Task: estimate the DFT (r2SCAN) result for K3(B12H12)Cl (space group R-3m).
Answer: unit cell volume (hexagonal axes) 929.9 Å³ and number of atoms in the cell 84

Task: estimate the WC result for CaHfS3 (space group R32).
Answer: unit cell volume (hexagonal axes) 688.4 Å³ and number of formula units Z 6

Q: What does DFT (PBEsol) give for HfTaV2O6 (space group R3) (remark: not the ground state; doubtful: it relaxed to a cell whose proportions differ from the given one's by over 8%)?
A: The unit cell volume (hexagonal axes) is 325.8 Å³ and the number of formula units Z is 3.

Task: estimate the BEEF-vdW result for L12 PtAu3.
Answer: unit cell volume (Z = 1) 71.52 Å³

Q: What does HISS give for WMoRuNi (space group Pmmm)?
A: The unit cell volume is 53.95 Å³ and the number of formula units Z is 1.

Task: estimate the hybrid DFT (HSE06) result for Ru2Rh4Ni5 (space group P-1).
Answer: unit cell volume 133.9 Å³ and number of atoms in the cell 11

Q: What does DFT (r2SCAN) give for SnNb8O21 (space group P2/c)?
A: The unit cell volume is 741.6 Å³ and the number of atoms in the cell is 60.

Q: What does PET-MAD-S 1.6 (machine-learned potential) give for YAl4N5 (space group R-3m)?
A: The unit cell volume (hexagonal axes) is 284.5 Å³, the number of atoms in the cell is 30 and the volume per atom is 9.482 Å³.

Task: estimate the DFT (PBEsol) result for Nb7C6 (space group R-3).
Answer: unit cell volume (hexagonal axes, Z = 3) 461.8 Å³ and volume per atom 11.84 Å³

Q: What does DFT (r2SCAN) give for TaWC (space group P3m1)?
A: The unit cell volume is 39.26 Å³ and the number of atoms in the cell is 3.

Task: estimate the SevenNet-l3i5 (machine-learned potential) result for ScAsO4 (space group Cmcm).
Answer: unit cell volume (24 atoms) 321.6 Å³

Q: What does DFT (r2SCAN) give for Nb4N5 (space group I4/m)?
A: The unit cell volume is 202.5 Å³ and the number of atoms in the cell is 18.

Task: estimate the r²SCAN+D4 result for PCl4 (space group P-42_1m).
Answer: unit cell volume 555.2 Å³ and number of formula units Z 4

Q: What does MACE-MPA-0 (machine-learned potential) give for Y2FeGa6 (space group Fm-3m)?
A: The unit cell volume (Z = 4) is 658.4 Å³.

Task: estimate the PET-MAD-S 1.6+D3(BJ) (machine-learned potential) result for chalcopyrite CuGaSe2.
Answer: unit cell volume (16 atoms) 343.8 Å³ and volume per atom 21.49 Å³

Task: estimate the DFT (r2SCAN) result for Sr4V3C3Cl4F4 (space group Cmcm).
Answer: unit cell volume 2386 Å³, number of atoms in the cell 144 and volume per atom 16.57 Å³

Task: estimate the EAM (force field) result for Fe2CoPt3Ni2 (space group Cmmm).
Answer: unit cell volume (16 atoms) 195.4 Å³

Q: What does PET-OMat-S (machine-learned potential) give for Na2TaNbO6 (space group R-3)?
A: The unit cell volume (hexagonal axes) is 369.2 Å³ and the number of atoms in the cell is 30.

Task: estimate the r²SCAN+rVV10 result for Pd3InSn2 (space group Cmmm).
Answer: unit cell volume (Z = 2) 241.5 Å³

Q: What does r²SCAN+rVV10 give for ZnInGaS4 (space group I-4)?
A: The unit cell volume (14 atoms) is 312.6 Å³ and the volume per atom is 22.33 Å³.

Task: estimate the rVV10 result for TlBiCl6 (space group P312).
Answer: unit cell volume (Z = 1) 237.2 Å³

Task: estimate the DFT (r2SCAN) result for VTcBr2Cl4 (space group C2).
Answer: unit cell volume 410.2 Å³ and number of atoms in the cell 16

Q: What does r²SCAN+U+rVV10 give for MnMoBr6 (space group R-3)?
A: The unit cell volume (hexagonal axes) is 639.4 Å³ and the number of atoms in the cell is 24.

Task: estimate the DFT (r2SCAN) result for Sr2SnSi2 (space group P2/m).
Answer: unit cell volume (Z = 1) 135.4 Å³